Cs₃Tm₁₁Te₁₈ (C2/m) by r²SCAN+rVV10 -> unit cell volume (64 atoms) 2272 Å³
Nb4Mo8Ir3Rh (Cm) by DFT-PBEsol -> unit cell volume 498.2 Å³, number of atoms in the cell 32, volume per atom 15.57 Å³
Mo₃Co₂Si₃ (Cmcm) by DFT-PBE -> unit cell volume (Z = 4) 420.0 Å³
GeBr3 (R-3) by CHGNet 0.3.0+D3(BJ) (machine-learned potential) (remark: doubtful: it relaxed to a cell whose proportions differ from the given one's by over 8%) -> unit cell volume (hexagonal axes, 24 atoms) 798.6 Å³